First-principles data

formula; symmetry; system; functional; result
Y2RhSn; P4/mmm; -; r²SCAN; "interband ε2 (3 eV) 15; interband ε2 (5 eV) 8.9"
LiCaPO4; P31c; -; r²SCAN; "powder d 0.45 pm/V; largest d with pump and harmonic polarised alike 0.66 pm/V; Miller ratio 0.098 pm/V"
SrAl2Sb2; R-3m; 300 K; r2SCAN+rVV10; "frequency below which heat is carried (50%) 66 cm-1; frequency below which heat is carried (90%) 104 cm-1"
PbCd3(CO3)4; R32; -; r²SCAN; distance to the next valence band 0.33 eV
Nb4TaMo; P-3m1; -; MACE-MPA-0 (machine-learned potential); "shear modulus (Hill average) 25.76 GPa; Young's modulus (Hill average) 74.05 GPa; elastic constant C11 237.1 GPa; elastic constant C12 168.6 GPa; elastic constant C13 185.7 GPa; elastic constant C33 221.7 GPa"
monoclinic InTaO4; -; Ta-on-In antisite defect, Δμ at the growth limit of lowest defect ΔH_f; r2SCAN with HSE06 band edges; "formation energy with Fermi level at valence band top (charge +2) -6.98 eV; formation energy with Fermi level at valence band top (charge +1) -2.57 eV; formation energy with Fermi level at valence band top (charge 0) 2.24 eV; formation energy with Fermi level at valence band top (charge -1) 7.76 eV"
HfIrAl; Pnma; -; r²SCAN; "interband ε2 (3 eV) 19; interband ε2 (5 eV) 10"
RbNiRhBr6; P312; -; r2SCAN+U+rVV10; "mean Bader basin volume (Rb) 29.1 Å³; mean Bader basin volume (Ni) 11.1 Å³; mean Bader basin volume (Rh) 14.5 Å³; mean Bader basin volume (Br) 33.8 Å³"
AuCuGa2O4; P-6m2; at 16 GPa; HSE06+BSE; "binding energy of the lowest direct exciton 0.209 eV; refractive index at 589 nm with excitons 3.022"
Ba8ZrTi7O24; I4mm; -; HSE06; "electronic permittivity 4.92; refractive index 2.22; birefringence 0.079; reflectance below the gap 0.143; electronic polarisability 71.3 Å³ per formula unit"
ScNbRh2Bi2; Pmn21; -; r²SCAN; "electron density of states mass 1.4 m_e; effective density of conduction states at 300 K 4.1e+19 per cm³; distance to the next conduction band 0.00 eV; hole mass 0.67 m_e; hole density of states mass 1.3 m_e; effective density of valence states at 300 K 3.8e+19 per cm³"
CaSn4Te5; I4/m; temperature: 600, bands: hse06, carriers: holes, doping: 19; phonons at Γ and the response to a field (r2SCAN+rVV10); polar phonon's effective energy 15 meV
Mg5RhIr2; Pbam; -; r²SCAN; volume 16 Å³ per atom
Si3N4(10-10) (P63/m) with a MnPS3(001) (C2/m) overlayer; -; -; r2SCAN+rVV10; "work of separation 0.54 J/m²; shortest distance across 2.41 Å; interface dipole -1.31 eV"
Ca2ZnSb2; C2/m; under biaxial strain of +2% in the (010) plane, other dimensions fixed; MACE-MPA-0 (machine-learned potential); "energy relative to the unstrained cell 5.621 meV/atom; mean in-plane stress, positive in tension 1.554 GPa"
dolomite-type MgSn(BO3)2; -; n-type carriers; r2SCAN + spin-orbit coupling; "Seebeck coefficient at 600 K (doping 1e+18 per cm³) -550 μV/K; Seebeck coefficient at 600 K (doping 1e+19 per cm³) -353 μV/K; Seebeck coefficient at 600 K (doping 1e+20 per cm³) -170 μV/K; Seebeck coefficient at 600 K (doping 1e+21 per cm³) -56 μV/K"